Formula & Symmetry & System & Theory & Remark & Result \\
\hline
monoclinic ZnSbO2Cl & P2_1/m & - & r2SCAN+U, scaled to measurement & - & photoluminescence (PL) emission energy of divalent manganese from r2SCAN with a Hubbard U correction 1.85 eV \\
hexagonal Ta4GaC2P & P-6m2 & - & HSEsol & - & theoretical E_g 0.00 eV \\
orthorhombic Hf3Mn4P4 & Immm & - & r2SCAN & metallic, and in good metals electrons carry most of the heat & B/G ratio 1.44; longitudinal elastic wave velocity (v_l) 5.29 km/s; transverse wave speed c_T 3.18 km/s; Debye-averaged speed of sound 3.52 km/s; Debye temperature θ_D 432 K; minimum phonon thermal conductivity 1.1 W m-1 K-1 \\
rhombohedral MgS & R3m & conduction-band electrons & HSE06 + SOC & - & Seebeck coefficient S at T = 900 K and doping concentration 1e+18 cm⁻³ -470 uV/K \\
monoclinic K2Pb2Se3 & C2/m & - & PBEsol & - & bulk elastic modulus 20 GPa \\
triclinic K2FeSnCl6 & P-1 & - & r2SCAN+U+rVV10 & - & E_hull 46 meV atom⁻¹; density 2.86 g/cm³; spin-orbit-corrected formation energy per atom -1.587 eV per atom \\
orthorhombic Sr3SiO & Imma & - & r2SCAN+rVV10 & - & m_e* 0.20 m_0 \\
monoclinic Cu2Ga2Te3Se & C2 & - & r2SCAN+rVV10 & - & magnetic moment 0.00 μB/atom \\
orthorhombic W3S8O & Cmmm & under 8 GPa & HSE06 & - & softest optical mode frequency at q = 0 (negative if unstable) -487.2 cm⁻¹ \\
tetragonal Sc3InGa2 & P4/mmm & - & r2SCAN & - & indium electric field gradient (V_zz) -12.0 ×10²¹ V/m²; η of the EFG at In 0.00; magnitude of the In quadrupole coupling constant 224 MHz; frequency of the uppermost In NQR line 37.3 MHz; gallium electric field gradient (V_zz) -8.57 ×10²¹ V/m²; η of the EFG at Ga 0.00 \\
monoclinic FeNi6Rh2 & C2/m & - & r2SCAN & - & Bader volume averaged over Fe sites 9.9 Å³; Bader volume averaged over Ni sites 10.8 Å³; Bader volume averaged over Rh sites 14.7 Å³ \\
Fr2AuOH & P21/m & - & r2SCAN+rVV10 & - & magnitude of the H quadrupole coupling constant 0.302 MHz; frequency of the uppermost H NQR line 0.227 MHz \\
SrRuO3 & Pnma & dilute Y solute & r2SCAN & it replaces Ru & dissolution energy at saturation 0.48 eV; solute-induced volume change 14.7 Å³ per solute atom \\
tetragonal Ta2CrB2 & P4/mbm & (100) surface plane, terminated by Cr over B and, on the other side, terminated by B over Ta & r2SCAN & - & average surface energy 3.99 J/m2; half the trace of the mean surface stress tensor (tensile positive) 3.1 N/m \\
trigonal Y2CuGa3 & P3m1 & - & r2SCAN & - & formation enthalpy -0.68 eV per atom \\
orthorhombic Ti2O3 & Immm & - & r2SCAN+U & - & magnetic moment 0.00 μB/atom \\